{"compound": "Co2H2Mn3O12Si", "space_group": "P2/m", "method": "r2SCAN+rVV10", "unit-cell volume [Å³]": 159.4, "number of atoms in the cell": 20}